DFT results

Within HSE06, Hf4TiAl3 (Fmmm, No. 69) is found to have a calculated band gap of 0.00 eV.
Within HSE06, malayaite (CaSnSiO5) is found to have a calculated band gap of 5.33 eV.
The (01-12) surface of LiZr2(AsO4)3 (R-3c) (ending in half a plane of Li over O) was studied in r²SCAN, where its calculated gap at face equals 3.70 eV.
Within HISS, L12 HfIr3 (shear strain of +2.25% between the [001] and [110] directions) is found to have a calculated band gap of 0.00 eV.
Within r²SCAN, AgInGa (F-43m, No. 216) is found to have an absorption of a small sphere in water (400 to 700 nm) of 6.3 μm²/μm³ and an absorption of a small sphere in water (700 to 1350 nm) of 3.1 μm²/μm³.
N-type carriers in BaAgScF6 (P-31c, No. 163) was studied in r2SCAN with spin–orbit coupling, where its Seebeck coefficient at 600 K (doping 1e+18 per cm³) equals -528 μV/K, its Seebeck coefficient at 600 K (doping 1e+19 per cm³) equals -331 μV/K and its Seebeck coefficient at 600 K (doping 1e+20 per cm³) equals -149 μV/K.
Within r2SCAN+rVV10 with HSE06 band edges, the Sn self-interstitial (Sn_i) in chalcopyrite MgSnAs2 (at the chemical potential limit most favorable to the defect) (remark: further charges may be stable) is found to have a formation energy with Fermi level in mid gap of 2.46 eV.
Within HSE06, IrO(Se2O5)(SeO3) (Cc, No. 9) is found to have a sizes of the largest moments within atomic spheres (O) of 0.63 μB and a sizes of the largest moments within atomic spheres (Ir) of 0.29 μB.
Within HSE06+D3(BJ), In3GaSe3S (R3m, No. 160) (shear strain of +1.5% between the [1-100] and [0001] directions) is found to have a calculated band gap of 1.25 eV.
Within r²SCAN, LiCaSb (Pnma, No. 62) (for T = 600 K) is found to have a lattice thermal conductivity of 1.8 W/(m K), an isotopically pure lattice thermal conductivity of 1.8 W/(m K), a lattice thermal conductivity in 100 nm grains of 1.4 W/(m K), a lattice thermal diffusivity of 1.1 mm²/s, an isochoric heat capacity of 1.65 MJ/(m³ K) and a heat capacity weighted anharmonic linewidth percent of frequency of 4.4.
Within r2SCAN with HSE06 band edges, an interstitial H atom (H_i) in NaSi (sodium monosilicide) (C2/c, No. 15) (remark: further charges may be stable) is found to have a transition level above valence band (+1/-1) of 1.04 eV and a transition level below conduction band (+1/-1) of 0.64 eV.
La5Ge6(001) (Cmmm, No. 65) (terminated by a half layer of La2Ge4, with La3Ge2 beneath) was studied in r²SCAN, where its work function equals 3.18 eV.
Mg2MnNb2O8 (C2/c, No. 15) was studied in r2SCAN+U, where its bulk modulus equals 143 GPa.
HfPd7 (I4/mmm) was studied in r²SCAN, where its states at the Fermi level equals 0.73 per eV per atom.
Within r²SCAN, ZrAsP (Pnma, No. 62) is found to have a quadrupole coupling size (As) of 174 MHz, a highest NQR line (As) of 87.1 MHz, a field gradient Vzz (P) of -1.79 ×10²¹ V/m² and a field gradient's asymmetry (P) of 0.90.
Within sX-LDA, HfZrO4 (P21/m) (on the lattice of HfTiO4) is found to have a calculated smallest direct gap of 6.027 eV.
Se on the Te site (Se_Te) in Zn4TeSe3 (P-43m, No. 215) (at the chemical potential limit most favorable to the defect) was studied in r2SCAN+rVV10 with HSE06 band edges (remark: Its formation energy is below zero at every Fermi level, so either the crystal takes up this defect in bulk, or a competing phase that would limit it isn't listed), where its formation energy with Fermi level at valence band top (charge 0) equals -0.12 eV.
BiCuP2Se6 (P-31c, No. 163) was studied in r2SCAN+rVV10, where its energy above hull equals 18 meV/atom, its cohesive energy equals 3.21 eV/atom, its density equals 5.45 g/cm³ and its formation energy with spin-orbit coupling equals -0.183 eV/atom.
Sc3TiTa3N8 (R-3m) was studied in r²SCAN, where its calculated band gap with spin-orbit coupling equals 0.00 eV.
Within SevenNet-l3i5 (machine-learned potential), Hf4SnPbAs6 (I-42m, No. 121) ((100) biaxial strain, ε = +0.8%) is found to have a lowest optical phonon at the zone centre (negative if imaginary) of 27.00 cm⁻¹.
NaLi2GaSb2 (Pmc21) was studied in r²SCAN, where its energy above hull equals 52 meV/atom, its cohesive energy equals 2.54 eV/atom, its density equals 4.25 g/cm³ and its formation energy with spin-orbit coupling equals -0.518 eV/atom.
UNi5 (F-43m, No. 216) was studied in r²SCAN, where its elastic constant (C11) equals 279 GPa, its elastic constant (C12) equals 145 GPa and its elastic constant (C44) equals 90.6 GPa.
Within PBEsol, MgCd3SeTe2S (Pm, No. 6) is found to have a bulk modulus of 46 GPa.
Sr2Cu3 (P-3m1, No. 164) was studied in r2SCAN+rVV10, where its formation energy equals -0.04 eV/atom.